Computed values

Q: What does SevenNet-0 (machine-learned potential) give for CoIr3Sb4Te4 [R3]?
A: The bulk modulus is 114 GPa.